DFT results

With DFT-HSE06, we obtain for Hf15 O48 Pd1 Zn16 (R3, rhombohedral) a net moment of 0.00 μB/formula unit. With DFT-HSE06, we obtain for Br6 Cs2 Mn1 (Fm-3m, cubic) (remark: other calculations of this phase find no net moment) a total spin moment of 3.00 μB/formula unit. Calculations on HfNb2S9 (P21/m) with rVV10 yield a total spin moment per formula unit of 0.00 μB. Calculations on H3 O2 Os1 Th2 (Immm, orthorhombic) with r2SCAN+rVV10 yield a magnetic moment of 0.00 μB per formula unit. Calculations on Mg1 S3 (Fdd2, orthorhombic) with DFT-r2SCAN yield a magnetic moment of 0.00 μB per formula unit. With DFT-r2SCAN, we obtain for Bi₂O₃ (bismuth oxide) (P2₁3, cubic) a magnetic moment per formula unit of 0.00 μB. Calculations on Ba1 I6 O18 V1 (P1, triclinic) with DFT-r2SCAN (remark: another spin order may be lower) yield a total spin moment of 0.99 μB/formula unit. Calculations on Al1 Mn2 Pb1 (P4/mmm, tetragonal) with DFT-PBEsol (remark: doubtful: the cells may differ in a second way, such as a distortion that only some of them made, so their differences needn't come from the stated change; another spin order may be lower) yield a net moment of 5.89 μB per formula unit. Calculations on In31 S32 Ta1 (Cm, monoclinic) with DFT-r2SCAN (remark: the magnetic order is undecided) yield a net moment per formula unit of 2.00 μB. With DFT-r2SCAN, we obtain for Al1 F5 Zn1 (C2/c, monoclinic) a total magnetic moment per formula unit of 0.00 μB. With DFT-r2SCAN, we obtain for Cu2 In3 Sr3 (C2/m, monoclinic) a total magnetic moment of 0.00 μB/formula unit. With DFT-r2SCAN, we obtain for Ge1 Li1 Pt1 Rh1 (F-43m, cubic) a net magnetic moment of 0.00 μB/formula unit.